Simulation summary

Formula & Space group & Theory & Remark & Result \\
\hline
m-LaVO4 & - & r²SCAN+rVV10 & - & cell volume V (Z = 4) 330.0 Å³ \\
AlB7P8 & Imm2 & optB88-vdW & - & cell volume V 562.1 Å³; number of atoms in the cell 32 \\
Li2AgGe & Fm-3m & PET-OMAD-S (machine-learned potential) & - & cell volume V (Z = 4) 231.4 Å³; volume per atom 14.46 Å³ \\
Na3BeH5 & I4/mcm & r²SCAN+rVV10 & - & cell volume V (Z = 4) 389.2 Å³ \\
Zn2GeMo2O8 & P6_3cm & DFT (r2SCAN) & - & cell volume V 840.1 Å³; number of atoms in the cell 78 \\
Sr2ZrPt7Ge3 & I-4m2 & DFT (r2SCAN) & - & cell volume V 496.6 Å³; number of atoms in the cell 26 \\
Ta4Sb2AsP & P-3m1 & HISS & doubtful: it relaxed to a cell whose proportions differ from the given one's by over 8% & cell volume V 153.5 Å³; number of atoms in the cell 8 \\
Ge2Si3 & R3m & DFT (r2SCAN) & - & cell volume V (hexagonal axes) 632.2 Å³; number of formula units Z 6 \\